rVV10 gives Mg2H2O3 (P-3m1, No. 164) a cell volume V of 60.70 Å³ and a number of formula units Z of 1.
r2SCAN predicts that Ti4TaC5 (I4/m, No. 87) has a cell volume V of 206.9 Å³ and a number of formula units Z of 2.
r2SCAN predicts that ordered Zn0.5Cd0.5Se (Cmmm, No. 65) has a cell volume V (16 atoms) of 432.2 Å³.
r²SCAN+U+rVV10 predicts that RbTlCuBr6 (P1, No. 1) has a cell volume V of 296.4 Å³ and a number of formula units Z of 1.
GFN1-xTB (tight binding) gives BeTe (P-3m1) (remark: doubtful: it relaxed to a cell whose proportions differ from the given one's by over 8%) a cell volume V of 95.38 Å³ and a number of atoms in the cell of 4.
r²SCANh predicts that La2O2(SO4) (C2/c, No. 15) has a cell volume V (Z = 4) of 493.2 Å³.
PBE0 predicts that BaLa2In2Se7 (Pbam) has a cell volume V (24 atoms) of 669.8 Å³.
PBEsol gives BaSnS3 (R-3c, No. 167) a cell volume V (hexagonal axes) of 743.3 Å³ and a number of formula units Z of 6.
r2SCAN gives MgCoNi5Ge (Immm, No. 71) a cell volume V (Z = 2) of 182.7 Å³.
PET-OMat-S (machine-learned potential) gives SrNiRuSn2 (P4/nmm, No. 129) a cell volume V (Z = 2) of 221.8 Å³.
r2SCAN gives Sc12SbAsSe10 (C2/m, No. 12) a cell volume V (48 atoms) of 1004 Å³ and a volume per atom of 20.91 Å³.
r²SCAN+rVV10 gives Ga3S4 (Cc, No. 9) a cell volume V (56 atoms) of 1234 Å³ and a volume per atom of 22.04 Å³.
SOGGA predicts that La3RuSn (Pm-3m, No. 221) has a cell volume V (5 atoms) of 152.3 Å³.
LDA predicts that TiMoS4 (Cm, No. 8) has a cell volume V of 202.5 Å³, a number of atoms in the cell of 12 and a volume per atom of 16.87 Å³.
r²SCAN+rVV10 gives ordered Hf0.75Zr0.25O2 (I-42m, No. 121) a cell volume V of 264.9 Å³, a number of atoms in the cell of 24 and a volume per atom of 11.04 Å³.
HSE06 predicts that antifluorite Mg2Ge (Fm-3m) has a cell volume V of 259.6 Å³ and a number of atoms in the cell of 12.
rev-vdW-DF2 gives TiZrSnS6 (R3, No. 146) a cell volume V (hexagonal axes) of 586.5 Å³ and a number of formula units Z of 3.
PET-OMAD-S (machine-learned potential) predicts that CaAu2GaGe (P4/nmm, No. 129) has a cell volume V (Z = 2) of 198.8 Å³ and a volume per atom of 19.88 Å³.
r²SCAN+rVV10 predicts that CdSnS3 (R-3, No. 148) has a cell volume V (hexagonal axes, 30 atoms) of 661.8 Å³.
r2SCAN gives LiNb2O5 (P-1, No. 2) a cell volume V (16 atoms) of 175.2 Å³.
r²SCAN+rVV10 predicts that Y3NiSn3 (Imm2, No. 44) has a cell volume V (14 atoms) of 351.7 Å³.
PET-OMat-S (machine-learned potential) predicts that TiP-type ZrAs has a cell volume V of 165.0 Å³ and a number of atoms in the cell of 8.
r²SCAN+rVV10 predicts that Ag5BiSeS3 (P21, No. 4) has a cell volume V of 413.4 Å³ and a number of formula units Z of 2.
PBEsol predicts that RbNaMg2F6 (P4/mmm, No. 123) has a cell volume V (10 atoms) of 125.8 Å³ and a volume per atom of 12.58 Å³.
RPBE predicts that NiRu3Si8 (Pm-3m, No. 221) has a cell volume V (12 atoms) of 179.4 Å³.
r2SCAN gives SrSn2 (P-3m1) a cell volume V (3 atoms) of 99.30 Å³.
rev-vdW-DF2 predicts that TiHfSn2S8 (P2/m, No. 10) has a cell volume V of 262.2 Å³ and a number of atoms in the cell of 12.
PET-OMAD-S+D3(BJ) (machine-learned potential) gives Ba2GeI6 (R-3m) a cell volume V (hexagonal axes, 27 atoms) of 1104 Å³ and a volume per atom of 40.89 Å³.
MACE-MPA-0 (machine-learned potential) gives Tl3Cu5O4 (C2) a cell volume V of 455.2 Å³ and a number of atoms in the cell of 24.
PBEsol predicts that AgCd2TlSe4 (I-42m, No. 121) has a cell volume V of 452.3 Å³ and a number of formula units Z of 2.
PBE gives NiAs-type NiTe (P63/mmc) a cell volume V of 74.40 Å³ and a number of atoms in the cell of 4.
HSE06 predicts that In2Ga5P6Sb (R3m, No. 160) has a cell volume V (hexagonal axes, 42 atoms) of 967.0 Å³.